Calculated properties

[r²SCAN] Mg₅Ir₂Pt in I4/mcm: volume of the unit cell (Z = 4) = 573.8 Å³
[HSEsol] KCa₇Sn₄Se₁₆ in C2/m: volume of the unit cell = 1607 Å³, number of atoms in the cell = 56
[rev-vdW-DF2] MoAs in I41md: volume of the unit cell = 132.9 Å³, number of formula units Z = 4
[PET-OMat-S (machine-learned potential)] Sn3GeO4 in R3: volume of the unit cell (hexagonal axes, 24 atoms) = 431.3 Å³
[r2SCAN+U] MgMnO₂ in Pmmn: volume of the unit cell = 81.28 Å³, number of formula units Z = 2
[MACE-MPA-0 (machine-learned potential)] Sc₄In₂AlN₇ in I4mm: volume of the unit cell (28 atoms) = 324.7 Å³, volume per atom = 11.60 Å³
[r²SCAN] ReRh2Pt in Pmma: volume of the unit cell (Z = 2) = 114.4 Å³
[GGA-PBE] NaCl-type thorium monoarsenide: volume of the unit cell (8 atoms) = 217.1 Å³